Simulation summary

| Formula | Space group | System | Theory | Remark | Result |
|---|---|---|---|---|---|
| CuZn₂WAs₄ | I4̄2m, no. 121 | - | LDA | - | average DOS within approximately ±0.2 eV of the Fermi level 0.518 states/eV per atom |
| AgInSe₂ | R3̄m, no. 166 | uniaxial strain ∥ [112̄0]: +1% | r2SCAN | doubtful: the cell may not be fully relaxed | average DOS within approximately ±0.2 eV of the Fermi level 0.218 states/eV per atom |
| Co₂PdGeSi₂ | P4/mmm, no. 123 | pressurized to 12 GPa | LAK | - | average DOS within approximately ±0.2 eV of the Fermi level 0.302 states/eV per atom; spin polarisation near the Fermi level -4.34 %; maximum local spin moment 0.810 Bohr magnetons |
| W2IrNi | P4/mmm | - | TM | - | average DOS within approximately ±0.2 eV of the Fermi level 0.583 states/eV per atom; average electron speed at the Fermi level 4.481 10⁵ m/s |
| Bi₃Sb₂Se | P3̄m1, no. 164 | - | LDA | - | average DOS within approximately ±0.2 eV of the Fermi level 0.565 states/eV per atom |
| WCo₂ | Immm, no. 71 | - | PBEsol+SOC | - | average DOS within approximately ±0.2 eV of the Fermi level 1.289 states/eV per atom; maximum local spin moment 0.460 Bohr magnetons; maximum on-site orbital magnetic moment (absolute value) 0.051 Bohr magnetons |
| Hf₂ZrAl₆ | P6/mmm, no. 191 | - | MS0 | - | average DOS within approximately ±0.2 eV of the Fermi level 0.447 states/eV per atom |
| SrAgIn | Imm2, no. 44 | - | HSEsol | - | average DOS within approximately ±0.2 eV of the Fermi level 0.444 states/eV per atom |